Simulation summary

Within HSE06 + SOC, electrons as charge carriers in C8H8CaO8 (space group P-1) is found to have a max. power factor/τ (T = 300 K) of 4.7 ×10¹⁰ W/(m K² s), a max. power factor/τ (T = 600 K) of 10 ×10¹⁰ W/(m K² s) and a max. power factor/τ (T = 900 K) of 14 ×10¹⁰ W/(m K² s).

Electrons as charge carriers in double perovskite MoZnSr2O6 (space group I4/m) was studied in r²SCAN + SOC, where its max. power factor/τ (T = 300 K) equals 15 ×10¹⁰ W/(m K² s), its max. power factor/τ (T = 600 K) equals 32 ×10¹⁰ W/(m K² s) and its max. power factor/τ (T = 900 K) equals 37 ×10¹⁰ W/(m K² s).

Within HSE06 + SOC, hole-type charge carriers in tin triphosphide (space group R-3m) is found to have a max. power factor/τ (T = 300 K) of 0.18 ×10¹⁰ W/(m K² s), a max. power factor/τ (T = 600 K) of 0.76 ×10¹⁰ W/(m K² s) and a max. power factor/τ (T = 900 K) of 1.6 ×10¹⁰ W/(m K² s).

Within r²SCAN + SOC, electrons as charge carriers in silver indium diselenide (space group R-3m) (remark: The undoped crystal's own electrons and holes change the coefficient by 10 μV/K or more up to 10²⁰ per cm³ at 300 K, up to 10²⁰ at 600 K and up to 10²⁰ at 900 K, and the second set's often at heavier doping and lower temperature too. Those values, of which some even have their sign reversed, hang on the overlap, and on giving electrons and holes the same relaxation time. r2SCAN can close a real gap. HSE06 gives these bands a gap of 0.15 eV) is found to have a max. power factor/τ (T = 300 K) of 6.4 ×10¹⁰ W/(m K² s), a max. power factor/τ (T = 600 K) of 16 ×10¹⁰ W/(m K² s) and a max. power factor/τ (T = 900 K) of 27 ×10¹⁰ W/(m K² s).

Holes in CsSb(PO4)2 (space group P-3) was studied in r²SCAN + SOC, where its max. power factor/τ (T = 300 K) equals 15 ×10¹⁰ W/(m K² s) and its max. power factor/τ (T = 600 K) equals 17 ×10¹⁰ W/(m K² s).

Within HSE06 + SOC, holes in Ga3AsS3 (space group Cm) is found to have a max. power factor/τ (T = 300 K) of 12 ×10¹⁰ W/(m K² s), a max. power factor/τ (T = 600 K) of 26 ×10¹⁰ W/(m K² s) and a max. power factor/τ (T = 900 K) of 34 ×10¹⁰ W/(m K² s).

Holes in HfZrO4 (space group P-4m2) was studied in HSE06 + SOC, where its max. power factor/τ (T = 300 K) equals 54 ×10¹⁰ W/(m K² s), its max. power factor/τ (T = 600 K) equals 95 ×10¹⁰ W/(m K² s) and its max. power factor/τ (T = 900 K) equals 120 ×10¹⁰ W/(m K² s).

Within r²SCAN + SOC, electrons as charge carriers in SnBaS2 (space group P2_1/c) is found to have a max. power factor/τ (T = 300 K) of 10 ×10¹⁰ W/(m K² s), a max. power factor/τ (T = 600 K) of 28 ×10¹⁰ W/(m K² s) and a max. power factor/τ (T = 900 K) of 42 ×10¹⁰ W/(m K² s).

Electrons as charge carriers in MgPSe2S (space group C2/m) was studied in r²SCAN + SOC, where its max. power factor/τ (T = 300 K) equals 18 ×10¹⁰ W/(m K² s), its max. power factor/τ (T = 600 K) equals 41 ×10¹⁰ W/(m K² s) and its max. power factor/τ (T = 900 K) equals 61 ×10¹⁰ W/(m K² s).

Within r²SCAN + SOC, hole-type charge carriers in hexagonal GaYO3 (space group P6_3cm) is found to have a max. power factor/τ (T = 300 K) of 28 ×10¹⁰ W/(m K² s).

Within HSE06 + SOC, holes in Ca4O3F2 (space group C2/m) is found to have a max. power factor/τ (T = 300 K) of 13 ×10¹⁰ W/(m K² s), a max. power factor/τ (T = 600 K) of 26 ×10¹⁰ W/(m K² s) and a max. power factor/τ (T = 900 K) of 31 ×10¹⁰ W/(m K² s).

Hole-type charge carriers in Rh2CaGe2 (space group I4/mmm) was studied in r²SCAN + SOC (remark: The undoped crystal's own electrons and holes change the coefficient by 10 μV/K or more up to 10²¹ per cm³ at 300 K, up to 10²¹ at 600 K and up to 10²¹ at 900 K, and the second set's often at heavier doping and lower temperature too. Those values hang on the overlap, and on giving electrons and holes the same relaxation time. HSE06 gives these bands no gap), where its max. power factor/τ (T = 300 K) equals 0.0051 ×10¹⁰ W/(m K² s), its max. power factor/τ (T = 600 K) equals 0.017 ×10¹⁰ W/(m K² s) and its max. power factor/τ (T = 900 K) equals 0.085 ×10¹⁰ W/(m K² s).

Within r²SCAN + SOC, electrons in La2Ta2O7F2 (space group C2/m) is found to have a max. power factor/τ (T = 300 K) of 14 ×10¹⁰ W/(m K² s), a max. power factor/τ (T = 600 K) of 24 ×10¹⁰ W/(m K² s) and a max. power factor/τ (T = 900 K) of 31 ×10¹⁰ W/(m K² s).

Electrons as charge carriers in C10H6CaN4O4 (space group I4_1/amd) was studied in HSE06 + SOC, where its max. power factor/τ (T = 300 K) equals 9.1 ×10¹⁰ W/(m K² s), its max. power factor/τ (T = 600 K) equals 12 ×10¹⁰ W/(m K² s) and its max. power factor/τ (T = 900 K) equals 13 ×10¹⁰ W/(m K² s).

Within HSE06 + SOC, electrons as charge carriers in ZnMg3O4 (space group Cmmm) is found to have a max. power factor/τ (T = 300 K) of 2.4 ×10¹⁰ W/(m K² s), a max. power factor/τ (T = 600 K) of 6.6 ×10¹⁰ W/(m K² s) and a max. power factor/τ (T = 900 K) of 12 ×10¹⁰ W/(m K² s).

Within r²SCAN + SOC, electrons as charge carriers in SnCuLaSe3 (space group P2_1/m) (remark: The undoped crystal's own electrons and holes change the coefficient by 10 μV/K or more up to 10¹⁸ per cm³ at 900 K, and the second set's often at heavier doping and lower temperature too. Those values hang on the gap, and on giving electrons and holes the same relaxation time. r2SCAN usually makes a gap too narrow) is found to have a max. power factor/τ (T = 300 K) of 4.8 ×10¹⁰ W/(m K² s), a max. power factor/τ (T = 600 K) of 11 ×10¹⁰ W/(m K² s) and a max. power factor/τ (T = 900 K) of 17 ×10¹⁰ W/(m K² s).

Within HSE06 + SOC, hole-type charge carriers in SnY2Te4 (space group C2/m) is found to have a maximum PF/τ at 300 K with a Seebeck coefficient of at least 100 μV/K in magnitude of 3.4 ×10¹⁰ W/(m K² s).

Within r²SCAN + SOC, electrons as charge carriers in silver indium tungstate (space group P2/c) is found to have a max. power factor/τ (T = 300 K) of 12 ×10¹⁰ W/(m K² s), a max. power factor/τ (T = 600 K) of 16 ×10¹⁰ W/(m K² s) and a max. power factor/τ (T = 900 K) of 17 ×10¹⁰ W/(m K² s).

Within HSE06 + SOC, hole-type charge carriers in alpha-germanium monotelluride (space group R3m) is found to have a maximum PF/τ at 300 K with a Seebeck coefficient of at least 100 μV/K in magnitude of 18 ×10¹⁰ W/(m K² s).

Holes in Sc3InS6 (space group R3) was studied in r²SCAN + SOC, where its max. power factor/τ (T = 300 K) equals 10 ×10¹⁰ W/(m K² s), its max. power factor/τ (T = 600 K) equals 28 ×10¹⁰ W/(m K² s) and its max. power factor/τ (T = 900 K) equals 40 ×10¹⁰ W/(m K² s).

Within r²SCAN + SOC, hole-type charge carriers in BeMgTe2 (space group Pmn2_1) is found to have a max. power factor/τ (T = 300 K) of 5.0 ×10¹⁰ W/(m K² s), a max. power factor/τ (T = 600 K) of 15 ×10¹⁰ W/(m K² s) and a max. power factor/τ (T = 900 K) of 27 ×10¹⁰ W/(m K² s).

Within HSE06 + SOC, hole-type charge carriers in Be8Na6O11 (space group P-1) is found to have a max. power factor/τ (T = 300 K) of 12 ×10¹⁰ W/(m K² s), a max. power factor/τ (T = 600 K) of 13 ×10¹⁰ W/(m K² s) and a max. power factor/τ (T = 900 K) of 13 ×10¹⁰ W/(m K² s).

Electrons in Ge3Se2S (space group C2/m) was studied in HSE06 + SOC, where its maximum PF/τ at 300 K with a Seebeck coefficient of at least 100 μV/K in magnitude equals 9.7 ×10¹⁰ W/(m K² s).

Electrons as charge carriers in rubidium hydrogen sulfide (space group P2_1/m) was studied in HSE06 + SOC, where its maximum PF/τ at 900 K with a Seebeck coefficient of at least 100 μV/K in magnitude equals 14 ×10¹⁰ W/(m K² s).

Hole-type charge carriers in AgYSrSe3 (space group Cmcm) was studied in HSE06 + SOC, where its max. power factor/τ (T = 300 K) equals 5.1 ×10¹⁰ W/(m K² s), its max. power factor/τ (T = 600 K) equals 15 ×10¹⁰ W/(m K² s) and its max. power factor/τ (T = 900 K) equals 26 ×10¹⁰ W/(m K² s).

Within r²SCAN + SOC, electrons in Ba2SrO3 (space group Immm) is found to have a max. power factor/τ (T = 300 K) of 9.8 ×10¹⁰ W/(m K² s), a max. power factor/τ (T = 600 K) of 28 ×10¹⁰ W/(m K² s) and a max. power factor/τ (T = 900 K) of 50 ×10¹⁰ W/(m K² s).

Within r²SCAN + SOC, holes in AlZrSbO6 (space group P42nm) is found to have a max. power factor/τ (T = 300 K) of 5.4 ×10¹⁰ W/(m K² s), a max. power factor/τ (T = 600 K) of 14 ×10¹⁰ W/(m K² s) and a max. power factor/τ (T = 900 K) of 24 ×10¹⁰ W/(m K² s).

Hole-type charge carriers in Co2TaScSb2 (space group Pmn2_1) was studied in r²SCAN + SOC (remark: The undoped crystal's own electrons and holes change the coefficient by 10 μV/K or more up to 10¹⁹ per cm³ at 900 K, and the second set's often at heavier doping and lower temperature too. Those values hang on the gap, and on giving electrons and holes the same relaxation time. HSE06 gives these bands a gap of 1.21 eV), where its max. power factor/τ (T = 300 K) equals 6.3 ×10¹⁰ W/(m K² s), its max. power factor/τ (T = 600 K) equals 18 ×10¹⁰ W/(m K² s) and its max. power factor/τ (T = 900 K) equals 32 ×10¹⁰ W/(m K² s).

Within r²SCAN + SOC, hole-type charge carriers in zinc azide (space group C2) is found to have a max. power factor/τ (T = 300 K) of 7.2 ×10¹⁰ W/(m K² s), a max. power factor/τ (T = 600 K) of 16 ×10¹⁰ W/(m K² s) and a max. power factor/τ (T = 900 K) of 19 ×10¹⁰ W/(m K² s).

Electrons as charge carriers in AlHg2AgTe4 (space group I-42m) was studied in r²SCAN + SOC (remark: The undoped crystal's own electrons and holes change the coefficient by 10 μV/K or more up to 10¹⁸ per cm³ at 600 K and up to 10¹⁸ at 900 K, and the second set's often at heavier doping and lower temperature too. Those values hang on the gap, and on giving electrons and holes the same relaxation time. r2SCAN usually makes a gap too narrow. HSE06 gives these bands a gap of 0.74 eV), where its maximum PF/τ at 300 K with a Seebeck coefficient of at least 100 μV/K in magnitude equals 0.80 ×10¹⁰ W/(m K² s) and its maximum PF/τ at 600 K with a Seebeck coefficient of at least 100 μV/K in magnitude equals 2.6 ×10¹⁰ W/(m K² s).

Electrons as charge carriers in In2SiTe (space group I-42d) was studied in HSE06 + SOC, where its max. power factor/τ (T = 300 K) equals 12 ×10¹⁰ W/(m K² s), its max. power factor/τ (T = 600 K) equals 40 ×10¹⁰ W/(m K² s) and its max. power factor/τ (T = 900 K) equals 77 ×10¹⁰ W/(m K² s).

Holes in perovskite CaZrS3 (space group Pnma) was studied in r²SCAN + SOC, where its maximum PF/τ at 300 K with a Seebeck coefficient of at least 100 μV/K in magnitude equals 4.5 ×10¹⁰ W/(m K² s).